Calculated properties

BeB2H6 in Ibam
functional: r²SCAN+rVV10
hole mass (along b): 0.66 m_e
hole mass (along a): 5.2 m_e
hole mass (along c): 9.2 m_e

TlBiF6 in P-31c
functional: r2SCAN
hole mass (in the ab plane): 3.0 m_e
hole mass (along c): 1.2 m_e

Ga4TiO8 in C2/m
functional: r2SCAN
hole mass (at 3° from the normal to the ab plane): 3.5 m_e
hole mass (along b): 4.4 m_e
hole mass (at 3° from a): 14 m_e

C10H7N5O2 in Cc
functional: r²SCAN+rVV10
hole mass (along a): 2.1 m_e

NaPuMoO4(SeO4) in I-4
functional: r2SCAN
hole mass (in the ab plane): 15 m_e

barium monoferrite in P6322
functional: r²SCAN+U
hole mass (in the ab plane): 3.6 m_e
hole mass (along c): 21 m_e

iron(III) selenate in P21/c
functional: r²SCAN+U
hole mass (at 7° from the normal to the bc plane): 9.9 m_e
hole mass (along b): 11 m_e
hole mass (at 7° from c): 18 m_e

K2BO3 in P63/mmc
functional: r2SCAN
hole mass (in the ab plane): 6.6 m_e

KTl3Mo2O8 in P-3m1
functional: r2SCAN
hole mass (in the ab plane): 1.4 m_e
hole mass (along c): 0.66 m_e

Cd(PF6)Cl in P1
functional: r²SCAN+rVV10
hole mass (at 3° from a): 5.3 m_e
hole mass (at 16° from [011]): 33 m_e

Gd2(CN2)NCl in Cmmm
functional: r2SCAN
hole mass (along c): 0.67 m_e
hole mass (along b): 3.1 m_e
hole mass (along a): 4.5 m_e

K2Hg3Ge2S8 in Aea2
functional: r²SCAN+rVV10
hole mass (along b): 0.72 m_e
hole mass (along c): 0.91 m_e
hole mass (along a): 0.99 m_e